Computed values

Within r2SCAN+rVV10, C12H16Cl2O3S (space group P-1, No. 2) is found to have a cell volume (Z = 2) of 670.5 Å³. Y6Ag5Ge (space group Cmmm) was studied in r²SCAN, where its cell volume (Z = 2) equals 566.9 Å³ and its volume per atom equals 23.62 Å³. Within GGA-PBE, the Cd-Pb compound Cd3Pb (space group R-3m, No. 166) is found to have a cell volume (hexagonal axes) of 306.6 Å³ and a number of atoms in the cell of 12. the V-Fe-Ru compound V4FeRu5 (space group P4/mmm, No. 123) was studied in r²SCAN, where its cell volume (10 atoms) equals 133.7 Å³.